crystal; space group; case; lab value; theory; remark; result
scheelite calcium tungsten oxide; -; -; refractive index 1.92 (tetragonal, anisotropic); HSE06+BSE; -; "binding energy E_b of the lowest-energy direct exciton 1.476 eV; E_opt (first bright exciton) 4.681 eV; refractive index at λ = 589 nm from the Bethe–Salpeter equation 2.030"
FrKF2; R-3m; -2.4% biaxial strain in the (0001) plane; -; HSE06+BSE; -; "binding energy E_b of the lowest-energy direct exciton 0.914 eV; E_opt (first bright exciton) 6.194 eV; refractive index at λ = 589 nm from the Bethe–Salpeter equation 1.614"
SnGeS₄; I-4; biaxially strained by +1.5% in the (100) plane; -; HSE06+BSE; -; "binding energy E_b of the lowest-energy direct exciton 0.376 eV; E_opt (first bright exciton) 2.967 eV; refractive index at λ = 589 nm from the Bethe–Salpeter equation 2.583"
thortveitite (Sc2Si2O7); C2/m; at 10 GPa; Sc2Si2O7 (thortveitite, C2/m) at ambient pressure: refractive index 1.793 (single crystal, at 589 nm, middle principal value); HSE06+BSE; -; "binding energy E_b of the lowest-energy direct exciton 1.135 eV; E_opt (first bright exciton) 6.153 eV; refractive index at λ = 589 nm from the Bethe–Salpeter equation 1.877"
HfSnO₄; P2₁/m; -; -; HSE06+BSE; -; "binding energy E_b of the lowest-energy direct exciton 0.896 eV; refractive index at λ = 589 nm from the Bethe–Salpeter equation 1.837"
Li₂TlAsS₄; I-42m; biaxially strained by +1.5% in the (100) plane; -; HSE06+BSE; -; binding energy E_b of the lowest-energy direct exciton 0.372 eV
Zr₃SiO₈; I-42m; lattice fixed to that of Zr₃GeO₈; -; HSE06+BSE; -; "binding energy E_b of the lowest-energy direct exciton 0.739 eV; E_opt (first bright exciton) 5.267 eV; refractive index at λ = 589 nm from the Bethe–Salpeter equation 2.203"
Lu₂TaNbO₈; P2; -; -; HSE06+BSE; doubtful; binding energy E_b of the lowest-energy direct exciton 1.218 eV